Computed values

According to r²SCAN+U+rVV10, NH₄Ti(C₂O₄)₂·2H₂O (P6₄22, No. 181) has an E_above_hull of 64 meV atom⁻¹ and a mass density of 1.86 g/cm3.
At the r²SCAN+rVV10 level, the francium osmium chloride FrOsCl₆ (C2/c, No. 15) shows a ΔE to next VB (same spin) of 0.01 eV.
According to PET-OMAD-S (machine-learned potential), CuGeSe₂ (R3̄m, No. 166) has a Hill-averaged shear modulus G_H of 28.20 GPa, an E_Hill of 75.70 GPa, an elastic stiffness c11 of 116.5 GPa, an elastic stiffness c12 of 60.61 GPa, an elastic stiffness c13 of 63.27 GPa and an elastic stiffness c33 of 112.2 GPa.
At the HSE level, Cs2RbUCl6 (Pmmn) shows a theoretical direct band gap of 2.61 eV.
At the r²SCAN+U level, Ni₅GeO₄(BO₃)₂ (Pnma, No. 62) shows a theoretical energy band gap of 3.43 eV.
At the r²SCAN level, ZrNi₅Zn₇ intermetallic (Imm2, No. 44) shows a reflectance at a wavelength of 450 nm of 54 %, a reflectance at a wavelength of 550 nm of 59 %, a reflectance at a wavelength of 633 nm of 61 % and a reflectance at a wavelength of 650 nm of 62 %.
At the r²SCAN level, SrLa₅In₆ intermetallic (Immm, No. 71) shows a L* (CIELAB colour) of 83, a colour parameter a* of -4, a color parameter b* of 5 and a CIELAB chroma C* of 6.
According to r²SCAN, AmTiSbO₆ (P312, No. 149) has an Am spin moment magnitude (with SOC) of 5.30 Bohr magnetons and a net spin magnetic moment including spin–orbit interaction of 5.84 μB per formula unit.
According to r²SCAN+DMFT at 600 K with a fixed double counting, CoRu₈ intermetallic (I4/mmm, No. 139) has a relative change in ρ at one-tenth of the assumed scattering rate of 81 %.
According to r²SCAN+rVV10, the sodium silver yttrium iodide Na₂AgYI₆ (R3, No. 146) has an average net Bader charge per Na atom of 0.86 e, an average net Bader charge per Ag atom of 0.37 e, an average net Bader charge per Y atom of 1.99 e and an average net Bader charge per I atom of -0.68 e.
According to r²SCAN+rVV10, monolayer HfSe2 on Os(0001) has a work of separation without relaxation of 1.260 J/m², an out-of-plane spacing between the 2D layer and the electrode of 2.439 Å, a contact work function of 5.460 eV and a vacuum-level shift ΔE_vac upon sheet adsorption of -0.654 eV.
According to PBE0, lead sesquioxide (P2₁/c, No. 14) has a theoretical direct band gap of 2.97 eV.